IrSbS in Pca2₁, #29 by r²SCAN → centre of the most intense infrared absorption band 207 cm^-1, band strength A of the most intense IR absorption 125 km/mol, ΣI_IR 509 km/mol, maximum polar-mode LO frequency ω_LO 365 cm^-1
LaYTe₃ in Cmcm, #63 by r²SCAN+rVV10 and r²SCAN → centre of the most intense infrared absorption band 131 cm^-1, band strength A of the most intense IR absorption 503 km/mol, ΣI_IR 1457 km/mol, maximum polar-mode LO frequency ω_LO 210 cm^-1